Calculated properties

Task: estimate the r2SCAN meta-GGA result for Hf4N3 (R-3m).
Answer: cell volume V (hexagonal axes, 21 atoms) 277.8 Å³ and volume per atom 13.23 Å³

Q: What does vdW-DF give for CsCl-type LiAg (Pm-3m)?
A: The cell volume V is 33.33 Å³ and the number of formula units Z is 1.

Task: estimate the DFT (PBEsol) result for ThTlInF6 (P-6).
Answer: cell volume V (Z = 1) 153.3 Å³ and volume per atom 17.04 Å³

Task: estimate the r2SCAN meta-GGA result for Ti3Mo2Rh (P4/mmm).
Answer: cell volume V (Z = 1) 91.97 Å³

Q: What does DFT (PBEsol) give for HfIr2Si2 (I4/mmm)?
A: The cell volume V (Z = 2) is 151.8 Å³.

Q: What does MS1 give for tetragonal Zr-In-Al compound ZrInAl2 (I-4m2, tetragonal)?
A: The cell volume V is 151.7 Å³, the number of atoms in the cell is 8 and the volume per atom is 18.97 Å³.

Q: What does HSE06 hybrid DFT give for TiTaWAl (P4mm)?
A: The cell volume V is 65.48 Å³, the number of atoms in the cell is 4 and the volume per atom is 16.37 Å³.

Task: estimate the r2SCAN meta-GGA result for monoclinic Cu2ZnSiSe2S2 (C2, monoclinic).
Answer: cell volume V 310.9 Å³ and number of formula units Z 2

Task: estimate the PET-OMat-S (machine-learned potential) result for Pb4Sn3Se2Te5 (R3m).
Answer: cell volume V (hexagonal axes) 1380 Å³, number of atoms in the cell 42 and volume per atom 32.85 Å³

Task: estimate the r2SCAN meta-GGA result for Ba4MnFeHfTaO11F (P42/mmc).
Answer: cell volume V 544.4 Å³ and number of formula units Z 2

Q: What does DFT (PBEsol) give for tetragonal gadolinium scandium zinc nitride GdSc2ZnN (P4/mmm, tetragonal)?
A: The cell volume V (Z = 1) is 91.17 Å³ and the volume per atom is 18.23 Å³.

Q: What does MACE-MPA-0 (machine-learned potential) give for tetragonal silver copper phosphide AgCu5P (P4/mmm, tetragonal)?
A: The cell volume V is 95.94 Å³ and the number of atoms in the cell is 7.

Task: estimate the PET-OMAD-S (machine-learned potential) result for fluorite-type germanium oxide.
Answer: cell volume V (Z = 4) 108.4 Å³

Task: estimate the r²SCAN+rVV10 result for tetragonal cadmium(II) iodide (P4_2/nmc, tetragonal).
Answer: cell volume V (6 atoms) 243.7 Å³

Task: estimate the r2SCAN meta-GGA result for tetragonal Fe-Cu-Zn compound FeCu4Zn5 (P4/mmm, tetragonal).
Answer: cell volume V (Z = 1) 124.8 Å³

Q: What does DFT (PBEsol) give for hollandite KIr4O8 (I4/m, tetragonal)?
A: The cell volume V is 310.2 Å³ and the number of atoms in the cell is 26.

Q: What does r2SCAN meta-GGA give for monoclinic thallium tantalum oxide TlTaO4 (P2/c, monoclinic)?
A: The cell volume V is 154.1 Å³ and the number of formula units Z is 2.

Task: estimate the r2SCAN meta-GGA result for tetragonal calcium copper selenide Ca2CuSe3 (P4/nmm, tetragonal).
Answer: cell volume V (12 atoms) 299.6 Å³ and volume per atom 24.97 Å³

Task: estimate the PET-OMat-S (machine-learned potential) result for rhombohedral Mg2Cd3S3Se2 (R3m, rhombohedral).
Answer: cell volume V (hexagonal axes) 791.2 Å³, number of formula units Z 3 and volume per atom 26.37 Å³

Q: What does DFT (PBEsol) give for Si6CSn4Ge (P1)?
A: The cell volume V (Z = 1) is 266.8 Å³ and the volume per atom is 22.23 Å³.

Task: estimate the DFT (PBEsol) result for HfZr2SiO8 (C2/m).
Answer: cell volume V 271.6 Å³ and number of atoms in the cell 24

Q: What does rMS-RPBEl give for Ta2MoWN4 (Amm2)?
A: The cell volume V is 167.8 Å³ and the number of atoms in the cell is 16.

Q: What does r2SCAN meta-GGA give for Sc2CuZn3 (R-3m)?
A: The cell volume V (hexagonal axes, 18 atoms) is 288.9 Å³ and the volume per atom is 16.05 Å³.

Q: What does SevenNet-l3i5 (machine-learned potential) give for monoclinic scandium aluminum nitride ScAl3N4 (Cm, monoclinic)?
A: The cell volume V is 369.1 Å³ and the number of formula units Z is 4.